DFT results

## orthorhombic Hf₂Co₃Si₄ (Cmce, orthorhombic)
DFT (r2SCAN) results
energy above the convex hull: 4 meV per atom
cohesive energy (E_coh): 5.76 eV atom⁻¹
Fermi-level density of states: 0.45 per eV per atom
band value of the electronic specific heat coefficient: 9.54 mJ/(mol K²)
density: 9.15 g/cm³
formation energy per atom including spin-orbit coupling: -0.696 eV atom⁻¹

## orthorhombic Sc₅ON₄ (Immm, orthorhombic)
DFT (r2SCAN) results
energy above the convex hull: 4 meV per atom
cohesive energy (E_coh): 6.67 eV atom⁻¹
Fermi-level density of states: 0.14 per eV per atom
band value of the electronic specific heat coefficient: 3.4 mJ/(mol K²)
density: 4.37 g/cm³

## co-substituted Cu₁₀Sn₃ (Pt on 6/20 Cu sites, Al on 2/6 Sn sites)
DFT (r2SCAN) results
remark: it fails the test of stability
relative formation volume: -6.26 %
heat of formation: -0.276 eV/atom
signed distance to the convex hull of competing phases (negative if stable): 0.101 eV/atom

## orthorhombic LaYCuSi₃ (Fmmm, orthorhombic)
DFT (r2SCAN) results
energy above the convex hull: 25 meV per atom
cohesive energy (E_coh): 5.11 eV atom⁻¹
Fermi-level density of states: 0.29 per eV per atom
band value of the electronic specific heat coefficient: 4.14 mJ/(mol K²)
density: 5.17 g/cm³

## tetragonal SrPtBi (I4₁md, tetragonal)
r2SCAN+rVV10 results
energy above the convex hull: 46 meV per atom
cohesive energy (E_coh): 4.36 eV atom⁻¹
Fermi-level density of states: 0.35 per eV per atom
band value of the electronic specific heat coefficient: 2.46 mJ/(mol K²)
density: 9.68 g/cm³
formation energy per atom including spin-orbit coupling: -0.764 eV atom⁻¹

## orthorhombic GaAl₂N₃ (Immm, orthorhombic)
DFT-PBEsol results
lowest optical phonon frequency at Γ (imaginary shown as negative): 192.2 cm^-1
average linear thermal expansion coefficient at 300 K: 8.152 ppm/K
mode-averaged Grüneisen parameter at T = 300 K: 1.845
molar heat capacity at constant pressure and 300 K: 106.74 J/(mol K)
entropy at 298.15 K: 80.76 J/(mol K)

## tetragonal La₂Ir₃PtP₄ (P4̄m2, tetragonal)
DFT (r2SCAN) results
energy above the convex hull: 67 meV per atom
cohesive energy (E_coh): 5.97 eV atom⁻¹
Fermi-level density of states: 0.39 per eV per atom
band value of the electronic specific heat coefficient: 9.3 mJ/(mol K²)
density: 11.27 g/cm³
formation energy per atom including spin-orbit coupling: -1.112 eV atom⁻¹

## orthorhombic LaPt (Cmcm, orthorhombic)
DFT (r2SCAN) results
vibrational entropy S_vib at T = 50 K: 20.4 J/(mol K)
vibrational entropy S_vib at T = 100 K: 47.2 J/(mol K)
vibrational entropy S_vib at T = 200 K: 79.4 J/(mol K)
vibrational entropy S_vib at T = 298 K: 99.0 J/(mol K)
vibrational entropy S_vib at T = 600 K: 133.6 J/(mol K)
vibrational entropy S_vib at T = 1000 K: 159.0 J/(mol K)

## tetragonal Ca₂Pt₄Ge₃Sb (P4̄m2, tetragonal)
DFT (r2SCAN) results
energy above the convex hull: 60 meV per atom
cohesive energy (E_coh): 4.90 eV atom⁻¹
Fermi-level density of states: 0.39 per eV per atom
band value of the electronic specific heat coefficient: 9.2 mJ/(mol K²)
density: 10.08 g/cm³
formation energy per atom including spin-orbit coupling: -0.770 eV atom⁻¹

## tetragonal Ru₂PtAl₃ (P4/mmm, tetragonal)
PBEsol+DMFT results
Sommerfeld coefficient: 5.550 mJ/(mol K²)

## MgMoN2 (P63/mmc), at 12 GPa
DFT-PBEsol results
lowest optical phonon frequency at Γ (imaginary shown as negative): 133.9 cm^-1
average linear thermal expansion coefficient at 300 K: 4.349 ppm/K
linear thermal expansion coefficient perpendicular to the c axis at 300 K: 4.151 ppm/K
CTE ∥ c at 300 K: 4.743 ppm/K
mode-averaged Grüneisen parameter at T = 300 K: 1.398
molar heat capacity at constant pressure and 300 K: 65.04 J/(mol K)

## tetragonal Ir₃Co₄Pt (P4mm, tetragonal)
PBEsol+DMFT results
Sommerfeld coefficient: 100.56 mJ/(mol K²)

## tetragonal Fe₅S₄ (I4/m, tetragonal)
PBEsol+DMFT results
Sommerfeld coefficient: 100.98 mJ/(mol K²)

## CaSO4 (I41/amd)
PET-OMAD-S (machine-learned potential) results
entropy at 298.15 K: 103.62 J/(mol K)
experiment: CaSO4 (orthorhombic, Cmcm): standard entropy 107 J/(mol K)

## Sc5TiIn2 (Amm2)
DFT (r2SCAN) results
energy above the convex hull: 17 meV per atom
cohesive energy (E_coh): 4.05 eV atom⁻¹
Fermi-level density of states: 0.44 per eV per atom
band value of the electronic specific heat coefficient: 8.24 mJ/(mol K²)
density: 4.66 g/cm³

## Ag2CuSiS4 (I-4)
DFT (r2SCAN) results
energy above the convex hull: 17 meV per atom
cohesive energy (E_coh): 3.69 eV atom⁻¹
Fermi-level density of states: 0.65 per eV per atom
band value of the electronic specific heat coefficient: 12.32 mJ/(mol K²)
density: 4.49 g/cm³

## orthorhombic HfNbB₂ (Amm2, orthorhombic)
DFT (r2SCAN) results
energy above the convex hull: 8 meV per atom
cohesive energy (E_coh): 7.12 eV atom⁻¹
Fermi-level density of states: 0.33 per eV per atom
band value of the electronic specific heat coefficient: 3.12 mJ/(mol K²)
density: 10.03 g/cm³
formation energy per atom including spin-orbit coupling: -0.826 eV atom⁻¹

## Rb4CePa3O12 (Im-3m)
DFT (r2SCAN) results
energy above the convex hull: 40 meV per atom
cohesive energy (E_coh): 6.16 eV atom⁻¹
Fermi-level density of states: 0.39 per eV per atom
band value of the electronic specific heat coefficient: 18.4 mJ/(mol K²)
density: 6.72 g/cm³
formation energy per atom including spin-orbit coupling: -3.187 eV atom⁻¹

## trigonal CaI₂ (P3̄m1, trigonal)
r2SCAN+rVV10 results
CV at 50 K: 41.4 J/(mol K)
CV at 100 K: 60.9 J/(mol K)
CV at 200 K: 70.5 J/(mol K)
CV at 298 K: 72.9 J/(mol K)
CV at 600 K: 74.4 J/(mol K)
CV at 1000 K: 74.7 J/(mol K)
experiment: heat capacity 18.4 cal/(mol K) (298.15 K)

## monoclinic IrPtB (P2₁/m, monoclinic)
DFT (r2SCAN) results
energy above the convex hull: 77 meV per atom
cohesive energy (E_coh): 6.54 eV atom⁻¹
Fermi-level density of states: 0.40 per eV per atom
band value of the electronic specific heat coefficient: 2.85 mJ/(mol K²)
density: 17.29 g/cm³
formation energy per atom including spin-orbit coupling: -0.186 eV atom⁻¹

## monoclinic FeSbS (P2₁/c, monoclinic)
DFT (r2SCAN) results
CV at 50 K: 9.9 J/(mol K)
CV at 100 K: 31.8 J/(mol K)
CV at 200 K: 56.7 J/(mol K)
CV at 298 K: 65.7 J/(mol K)
CV at 600 K: 72.3 J/(mol K)
CV at 1000 K: 73.8 J/(mol K)

## orthorhombic Sc₁₁Mg₁₃ (Cmmm, orthorhombic)
DFT (r2SCAN) results
energy above the convex hull: 1 meV per atom
cohesive energy (E_coh): 2.81 eV atom⁻¹
Fermi-level density of states: 0.80 per eV per atom
band value of the electronic specific heat coefficient: 45.1 mJ/(mol K²)
density: 2.41 g/cm³

## orthorhombic TiNiB (Cmcm, orthorhombic)
first-order quasi-harmonic phonons in HSE06 (with r2SCAN's k-mesh correction) results
average linear thermal expansion coefficient at 300 K (HSE06): 8.0 ppm/K
linear expansion coefficient α averaged over 300–1000 K with the HSE06 hybrid functional: 9.2 ppm/K
Grüneisen γ (300 K, HSE06): 1.65
thermal pressure coefficient γV at 300 K calculated with HSE06: 5.14 MPa/K
HSE06-calculated bulk modulus in the Reuss approximation at T = 300 K: 212.1 GPa
specific heat at constant pressure at 300 K calculated with HSE06: 59.4 J/(mol K)

## monoclinic Ti₂V₄Si₃C₃ (C2/c, monoclinic)
DFT (r2SCAN) results
energy above the convex hull: 56 meV per atom
cohesive energy (E_coh): 6.10 eV atom⁻¹
Fermi-level density of states: 0.53 per eV per atom
band value of the electronic specific heat coefficient: 14.9 mJ/(mol K²)
density: 4.99 g/cm³